Computed values

We ran r²SCAN+rVV10 with HSE06 band edges on the tetragonal InGaSb₂(100) [zincblende (110)]/cubic Rb₂O(100) heterojunction and found that its VBO (InGaSb₂ − Rb₂O) is 0.21 eV and its CBO (InGaSb₂ − Rb₂O) is -2.42 eV. We ran r²SCAN+rVV10 with HSE06 band edges on Fm-3m PbTe(110) on I4/mmm RbAgO(101) and found that its VBO (PbTe − RbAgO) is 0.774 eV and its CBO (PbTe − RbAgO) is -1.72 eV. We ran r²SCAN+rVV10 with HSE06 band edges on the tetragonal BaWO₄(001)/β-In₂S₃(001) heterojunction and found that its VBO (BaWO₄ − In₂S₃) is -2.24 eV and its CBO (BaWO₄ − In₂S₃) is 2.04 eV. When the tetragonal AlGaAs₂(100) [zincblende (110)]/tetragonal BaTiO₃(110) heterojunction is calculated with r²SCAN+rVV10 with HSE06 band edges, the VBO (AlGaAs₂ − BaTiO₃) is 3.27 eV and the CBO (AlGaAs₂ − BaTiO₃) is 1.74 eV. When the zinc-blende BeTe(110)/monoclinic Al₂O₃(100) heterojunction is calculated with r²SCAN+rVV10 with HSE06 band edges, the VBO (BeTe − Al₂O₃) is 2.27 eV and the CBO (BeTe − Al₂O₃) is -1.98 eV.